First-principles data

Compound, Space group, Theory, Result
tetragonal AgFe3Pt4, P4/mmm, DFT-r2SCAN, energy above hull 13 meV/atom; cohesive energy 5.22 eV/atom; states at Fermi level 0.61 per eV per atom; unenhanced Sommerfeld coefficient 11.60 mJ/(mol K²); density 15.13 g/cm³; formation energy with spin-orbit coupling -0.256 eV/atom
orthorhombic CaSe4Sn2, Cmcm, r²SCAN+rVV10, energy above hull 84 meV/atom; cohesive energy 3.76 eV/atom; states at Fermi level 0.25 per eV per atom; unenhanced Sommerfeld coefficient 4.20 mJ/(mol K²); density 5.43 g/cm³; formation energy with spin-orbit coupling -0.905 eV/atom
Rb7RhO6, Ibam, DFT-r2SCAN, energy above hull 48 meV/atom; cohesive energy 3.14 eV/atom; states at Fermi level 0.60 per eV per atom; unenhanced Sommerfeld coefficient 19.7 mJ/(mol K²); density 4.11 g/cm³
tetragonal Ru4Y5Zn, P4/mmm, DFT-r2SCAN, energy above hull 16 meV/atom; cohesive energy 5.06 eV/atom; states at Fermi level 0.66 per eV per atom; unenhanced Sommerfeld coefficient 15.6 mJ/(mol K²); density 7.52 g/cm³
tetragonal Ni15SbTi4, P4/mmm, DFT-r2SCAN, energy above hull 18 meV/atom; cohesive energy 4.93 eV/atom; states at Fermi level 0.34 per eV per atom; unenhanced Sommerfeld coefficient 16.0 mJ/(mol K²); density 8.52 g/cm³; formation energy with spin-orbit coupling -0.379 eV/atom
tetragonal CoCuNi4, P4/mmm, DFT-r2SCAN, energy above hull 37 meV/atom; cohesive energy 4.51 eV/atom; states at Fermi level 1.18 per eV per atom; unenhanced Sommerfeld coefficient 16.62 mJ/(mol K²); density 9.28 g/cm³
hexagonal BiC2SbSc4, P-6m2, DFT-r2SCAN, energy above hull 2 meV/atom; cohesive energy 5.35 eV/atom; states at Fermi level 0.27 per eV per atom; unenhanced Sommerfeld coefficient 5.12 mJ/(mol K²); density 6.03 g/cm³; formation energy with spin-orbit coupling -0.819 eV/atom
CaRh2GaSi, I4mm, DFT-r2SCAN, energy above hull 0.0 meV/atom; cohesive energy 5.02 eV/atom; states at Fermi level 0.38 per eV per atom; unenhanced Sommerfeld coefficient 4.45 mJ/(mol K²); density 6.57 g/cm³